DFT results

Within r²SCAN, Na3Sc2InS6 in C2/m is found to have an electron density of states mass of 1.8 m_e, an effective density of conduction states at 300 K of 6.2e+19 per cm³, a distance to the next conduction band of 0.62 eV, a hole mass of 1.2 m_e, a hole density of states mass of 2.3 m_e and an effective density of valence states at 300 K of 8.9e+19 per cm³. Y4O4Se3 in Amm2, #38 was studied in r²SCAN, where its electron density of states mass equals 0.82 m_e, its effective density of conduction states at 300 K equals 1.9e+19 per cm³, its distance to the next conduction band equals 1.35 eV, its hole mass equals 0.65 m_e, its hole density of states mass equals 0.94 m_e and its effective density of valence states at 300 K equals 2.3e+19 per cm³. Within r2SCAN+rVV10, Pu2TlNaCl8 in P2/m, #10 is found to have an electron density of states mass of 21 m_e, an effective density of conduction states at 300 K of 2.4e+21 per cm³, a distance to the next conduction band of its spin of 0.18 eV, a hole density of states mass of 33 m_e, an effective density of valence states at 300 K of 4.7e+21 per cm³ and a distance to the next valence band of its spin of 0.09 eV. Within r²SCAN, RhCaSr2O6 in P2_1/c, #14 is found to have an electron density of states mass of 1.6 m_e, an effective density of conduction states at 300 K of 4.9e+19 per cm³, a distance to the next conduction band of its spin of 0.30 eV, a hole mass of 6.5 m_e, a hole density of states mass of 5.8 m_e and an effective density of valence states at 300 K of 3.5e+20 per cm³. CuNaPS4 in I4/mcm, #140 was studied in r²SCAN, where its electron density of states mass equals 5.1 m_e, its effective density of conduction states at 300 K equals 2.9e+20 per cm³, its distance to the next conduction band of its spin equals 0.00 eV, its hole mass equals 0.77 m_e, its hole density of states mass equals 3.6 m_e and its effective density of valence states at 300 K equals 1.7e+20 per cm³. RhCuAg2F6 in P2_1/c, #14 was studied in r²SCAN, where its electron density of states mass equals 0.49 m_e, its effective density of conduction states at 300 K equals 8.7e+18 per cm³, its distance to the next conduction band equals 0.25 eV, its hole mass equals 2.7 m_e, its hole density of states mass equals 11 m_e and its effective density of valence states at 300 K equals 9.6e+20 per cm³. InTmCaCl6 in P-31c, #163 was studied in r2SCAN+rVV10, where its electron density of states mass equals 3.0 m_e, its effective density of conduction states at 300 K equals 1.3e+20 per cm³, its distance to the next conduction band equals 0.00 eV, its hole mass equals 1.0 m_e, its hole density of states mass equals 0.99 m_e and its effective density of valence states at 300 K equals 2.5e+19 per cm³. Within r2SCAN+rVV10, ordered BaAs0.5P0.5 in Cm, #8 is found to have an electron density of states mass of 1.1 m_e, an effective density of conduction states at 300 K of 2.8e+19 per cm³, a distance to the next conduction band of 0.43 eV, a hole mass of 0.30 m_e, a hole density of states mass of 0.39 m_e and an effective density of valence states at 300 K of 6.1e+18 per cm³. thortveitite-type cadmium diarsenate in C2/m, #12 was studied in r²SCAN, where its electron density of states mass equals 0.31 m_e, its effective density of conduction states at 300 K equals 4.3e+18 per cm³, its distance to the next conduction band equals 4.33 eV, its hole mass equals 1.7 m_e, its hole density of states mass equals 2.8 m_e and its effective density of valence states at 300 K equals 1.2e+20 per cm³. PaTm2Tl2Se6 in C2/m, #12 was studied in r2SCAN+rVV10, where its electron density of states mass equals 2.2 m_e, its effective density of conduction states at 300 K equals 8.2e+19 per cm³, its distance to the next conduction band of its spin equals 0.05 eV, its distance to the conduction bottom of the other spin equals 0.19 eV, its hole density of states mass equals 15 m_e and its effective density of valence states at 300 K equals 1.4e+21 per cm³. Within r2SCAN+rVV10, TcICl3 in Cc is found to have an electron density of states mass of 8.7 m_e, an effective density of conduction states at 300 K of 6.5e+20 per cm³, a distance to the next conduction band of its spin of 0.01 eV, a hole mass of 5.1 m_e, a hole density of states mass of 7.4 m_e and an effective density of valence states at 300 K of 5e+20 per cm³. Sr5Co2N4 in P4/ncc was studied in r²SCAN, where its electron density of states mass equals 2.1 m_e, its effective density of conduction states at 300 K equals 7.5e+19 per cm³, its distance to the next conduction band of its spin equals 0.00 eV, its hole mass equals 50 m_e, its hole density of states mass equals 16 m_e and its effective density of valence states at 300 K equals 1.6e+21 per cm³. K2Sc(CO3)(PO4) in P21/m was studied in r²SCAN, where its electron density of states mass equals 11 m_e, its effective density of conduction states at 300 K equals 9.7e+20 per cm³, its distance to the next conduction band equals 0.00 eV, its hole mass equals 37 m_e, its hole density of states mass equals 18 m_e and its effective density of valence states at 300 K equals 1.9e+21 per cm³. Within r²SCAN, IrLi7O6 in R3, #146 is found to have an electron density of states mass of 17 m_e, an effective density of conduction states at 300 K of 1.8e+21 per cm³, a distance to the next conduction band of its spin of 0.01 eV, a hole mass of 7.1 m_e, a hole density of states mass of 9.5 m_e and an effective density of valence states at 300 K of 7.3e+20 per cm³. CoZnMg6O8 in P4/mmm, #123 was studied in r2SCAN+U, where its electron density of states mass equals 20 m_e, its effective density of conduction states at 300 K equals 2.2e+21 per cm³, its distance to the next conduction band of its spin equals 0.23 eV, its hole mass equals 4.1 m_e, its hole density of states mass equals 5.7 m_e and its effective density of valence states at 300 K equals 3.5e+20 per cm³. Within r2SCAN+U, Na2MnSiO7C in P2_1/m, #11 is found to have an electron density of states mass of 26 m_e, an effective density of conduction states at 300 K of 3.3e+21 per cm³, a distance to the next conduction band of its spin of 0.02 eV, a hole mass of 4.1 m_e, a hole density of states mass of 7.4 m_e and an effective density of valence states at 300 K of 5.1e+20 per cm³. Fe7Si4O16 in P21/c was studied in r2SCAN+U, where its electron density of states mass equals 23 m_e, its effective density of conduction states at 300 K equals 2.8e+21 per cm³, its distance to the next conduction band of its spin equals 0.00 eV, its hole density of states mass equals 17 m_e, its effective density of valence states at 300 K equals 1.8e+21 per cm³ and its distance to the next valence band of its spin equals 0.00 eV. Within r²SCAN, GaAgOS in P2_1/c, #14 is found to have an electron density of states mass of 0.33 m_e, an effective density of conduction states at 300 K of 4.7e+18 per cm³, a distance to the next conduction band of 0.48 eV, a hole mass of 1.5 m_e, a hole density of states mass of 6.0 m_e and an effective density of valence states at 300 K of 3.7e+20 per cm³. InScRb2Te4 in I-42m, #121 was studied in r2SCAN+rVV10, where its electron density of states mass equals 5.4 m_e, its effective density of conduction states at 300 K equals 3.2e+20 per cm³, its distance to the next conduction band equals 0.39 eV, its hole mass equals 1.5 m_e, its hole density of states mass equals 1.5 m_e and its effective density of valence states at 300 K equals 4.6e+19 per cm³. Within r2SCAN+U+rVV10, Mn2Tl3Cl7 in I4/mmm, #139 is found to have an electron density of states mass of 2.0 m_e, an effective density of conduction states at 300 K of 7.1e+19 per cm³, a distance to the next conduction band of its spin of 0.00 eV, a hole mass of 4.1 m_e, a hole density of states mass of 8.6 m_e and an effective density of valence states at 300 K of 6.3e+20 per cm³. ReLaBaN4 in P2_1/m, #11 was studied in r²SCAN, where its electron density of states mass equals 2.2 m_e, its effective density of conduction states at 300 K equals 8.5e+19 per cm³, its distance to the next conduction band equals 0.18 eV, its hole mass equals 7.4 m_e, its hole density of states mass equals 12 m_e and its effective density of valence states at 300 K equals 1.1e+21 per cm³. Within r²SCAN, cubic perovskite sodium magnesium trifluoride is found to have an electron density of states mass of 0.56 m_e, an effective density of conduction states at 300 K of 1.1e+19 per cm³, a hole mass of 3.5 m_e, a hole density of states mass of 15 m_e, an effective density of valence states at 300 K of 1.4e+21 per cm³ and a distance to the next valence band of 0.00 eV. Ba4TiN4 in P-1 was studied in r²SCAN, where its electron density of states mass equals 1.6 m_e, its effective density of conduction states at 300 K equals 5.1e+19 per cm³, its distance to the next conduction band equals 0.26 eV, its hole mass equals 1.3 m_e, its hole density of states mass equals 1.3 m_e and its effective density of valence states at 300 K equals 3.9e+19 per cm³. Within r2SCAN+U+rVV10, NaLi2MnBr6 in P1 is found to have an electron density of states mass of 2.9 m_e, an effective density of conduction states at 300 K of 1.2e+20 per cm³, a distance to the conduction bottom of the other spin of 2.99 eV, a hole mass of 5.0 m_e, a hole density of states mass of 5.1 m_e and an effective density of valence states at 300 K of 2.9e+20 per cm³.